DFT results

At the DFT (LDA) level, AlB2-type zirconium diboride shows a unit cell volume (3 atoms) of 29.59 Å³ and a volume per atom of 9.862 Å³.
According to r2SCAN+rVV10, TlCsF₄ (No. 14) has a unit cell volume (12 atoms) of 227.3 Å³ and a volume per atom of 18.94 Å³.